Computed values

According to DFT (r2SCAN), Ti4IrCu (P4/mmm) has an energy above hull of 29 meV/atom, a cohesive energy of 5.39 eV/atom, a states at Fermi level of 0.46 per eV per atom, an unenhanced Sommerfeld coefficient of 6.54 mJ/(mol K²), a density of 8.07 g/cm³ and a formation energy with spin-orbit coupling of -0.426 eV/atom.
According to r²SCAN+rVV10, Sr6Sn2NS (Fm-3m) has an energy above hull of 45 meV/atom, a cohesive energy of 3.76 eV/atom, a states at Fermi level of 0.60 per eV per atom, an unenhanced Sommerfeld coefficient of 14.1 mJ/(mol K²), a density of 4.26 g/cm³ and a formation energy with spin-orbit coupling of -1.117 eV/atom.
According to DFT (r2SCAN), BaPtAl2 (R-3m) has an energy above hull of 53 meV/atom, a cohesive energy of 4.53 eV/atom, a states at Fermi level of 0.55 per eV per atom, an unenhanced Sommerfeld coefficient of 5.16 mJ/(mol K²), a density of 6.42 g/cm³ and a formation energy with spin-orbit coupling of -0.799 eV/atom.
According to DFT (r2SCAN), VCoPdPt (I-4m2) has an energy above hull of 83 meV/atom, a cohesive energy of 5.09 eV/atom, a states at Fermi level of 0.51 per eV per atom, an unenhanced Sommerfeld coefficient of 4.84 mJ/(mol K²), a density of 12.45 g/cm³ and a formation energy with spin-orbit coupling of -0.285 eV/atom.
According to DFT (r2SCAN), La2Pd9Al16 (Immm) has an energy above hull of 0.0 meV/atom, a cohesive energy of 4.59 eV/atom, a states at Fermi level of 0.26 per eV per atom, an unenhanced Sommerfeld coefficient of 16.5 mJ/(mol K²) and a density of 6.08 g/cm³.
At the DFT (r2SCAN) level, CaAuGaAl2 (I4mm) shows an energy above hull of 0.0 meV/atom, a cohesive energy of 3.72 eV/atom, a states at Fermi level of 0.31 per eV per atom, an unenhanced Sommerfeld coefficient of 3.70 mJ/(mol K²), a density of 6.09 g/cm³ and a formation energy with spin-orbit coupling of -0.633 eV/atom.
According to DFT (r2SCAN), Zr6TiZn5 (Cmmm) has an energy above hull of 21 meV/atom, a cohesive energy of 4.10 eV/atom, a states at Fermi level of 0.59 per eV per atom, an unenhanced Sommerfeld coefficient of 16.6 mJ/(mol K²) and a density of 6.78 g/cm³.
According to r²SCAN+rVV10, KEuZnS3 (Cmcm) has an energy above hull of 49 meV/atom, a cohesive energy of 3.92 eV/atom, a states at Fermi level of 0.41 per eV per atom, an unenhanced Sommerfeld coefficient of 5.88 mJ/(mol K²) and a density of 3.92 g/cm³.
According to DFT (r2SCAN), TiPd4Au3 (I4/mmm) has an energy above hull of 15 meV/atom, a cohesive energy of 4.29 eV/atom, a states at Fermi level of 0.52 per eV per atom, an unenhanced Sommerfeld coefficient of 9.84 mJ/(mol K²), a density of 13.95 g/cm³ and a formation energy with spin-orbit coupling of -0.380 eV/atom.
According to DFT (r2SCAN), Ti5Si3 (pentatitanium trisilicide) (I4/mcm) has an energy above hull of 47 meV/atom, a cohesive energy of 5.43 eV/atom, a states at Fermi level of 0.68 per eV per atom, an unenhanced Sommerfeld coefficient of 12.88 mJ/(mol K²) and a density of 4.37 g/cm³. In the lab, Ti5Si3 (P63/mcm) shows a density of 4.4 g/cm³.
According to DFT (r2SCAN), Ir5Ga6 (Immm) has an energy above hull of 17 meV/atom, a cohesive energy of 5.24 eV/atom, a states at Fermi level of 0.30 per eV per atom, an unenhanced Sommerfeld coefficient of 7.7 mJ/(mol K²), a density of 14.27 g/cm³ and a formation energy with spin-orbit coupling of -0.426 eV/atom.
At the DFT (r2SCAN) level, La3NiSi3 (C2/m) shows an energy above hull of 44 meV/atom, a cohesive energy of 5.11 eV/atom, a states at Fermi level of 0.43 per eV per atom, an unenhanced Sommerfeld coefficient of 7.14 mJ/(mol K²) and a density of 5.75 g/cm³.
At the DFT (r2SCAN) level, Sr5Ag5Zn2 (C2/m) shows an energy above hull of 47 meV/atom, a cohesive energy of 2.42 eV/atom, a states at Fermi level of 0.55 per eV per atom, an unenhanced Sommerfeld coefficient of 15.5 mJ/(mol K²) and a density of 5.33 g/cm³.
According to DFT (r2SCAN), CuInGaO4 (R3m) has an energy above hull of 79 meV/atom, a cohesive energy of 4.48 eV/atom, a states at Fermi level of 0.10 per eV per atom, an unenhanced Sommerfeld coefficient of 1.68 mJ/(mol K²) and a density of 6.42 g/cm³.
According to r²SCAN+rVV10, Yb3SbBr3 (Pm-3m) has an energy above hull of 17 meV/atom, a cohesive energy of 3.82 eV/atom, a states at Fermi level of 0.09 per eV per atom, an unenhanced Sommerfeld coefficient of 1.47 mJ/(mol K²), a density of 6.82 g/cm³ and a formation energy with spin-orbit coupling of -1.785 eV/atom.
According to DFT (r2SCAN), Ta2Au (Fmmm) has an energy above hull of 32 meV/atom, a cohesive energy of 6.56 eV/atom, a states at Fermi level of 0.56 per eV per atom, an unenhanced Sommerfeld coefficient of 3.99 mJ/(mol K²), a density of 17.61 g/cm³ and a formation energy with spin-orbit coupling of -0.137 eV/atom.